We ran r2SCAN+U and HSE06 on Ca2Mo3O8 (space group P-1) and found that its ν of the strongest IR band is 436 cm-1, its intensity of the strongest IR band is 1950 km/mol, its total IR intensity is 11695 km/mol and its largest ω_LO among the polar modes is 739 cm-1.
When RhCa2 (space group I4/mcm, No. 140) is calculated with HISS, the mean atomic volume is 26.1 Å³ per atom.
When RhCuF6 (space group R-3, No. 148) is calculated with r2SCAN, the energy above the convex hull is 0.0 meV atom⁻¹, the energy of cohesion is 3.61 eV/atom and the calculated density is 5.09 g/cc.
When Cu2KCl4 (space group Fddd, No. 70) is calculated with r2SCAN+U+rVV10, the magnetic moment at the Cu site is 0.31 μB and the magnetic moment at the Cl site is 0.08 μB.
We ran HSE06 on PaCs2Cl6 (space group Fm-3m, No. 225) and found that its calculated direct band gap is 3.41 eV.
We ran r2SCAN on UCoAl (space group P-62m) and found that its imaginary part of the interband dielectric function at 0.5 eV is 58, its imaginary part of the interband dielectric function at 0.75 eV is 42, its imaginary part of the interband dielectric function at 1 eV is 34, its imaginary part of the interband dielectric function at 1.25 eV is 41, its imaginary part of the interband dielectric function at 1.5 eV is 35 and its imaginary part of the interband dielectric function at 2 eV is 29.
When ZnMg2SrSi (space group I4mm, No. 107) is calculated with r2SCAN, the width of the hyperbolic region is 0.00 eV and the ⟨ε_2^inter⟩ (800–2500 nm) is 10.
We ran r2SCAN on CaPd4O8 (space group R-3m) (-1.5% biaxial strain in the (0001) plane) (remark: doubtful: the average over energy may be far from the value at the Fermi level itself, and can even change the other way) and found that its electronic DOS in a window of about ±0.4 eV centered on the Fermi energy is 0.777 states/eV per atom.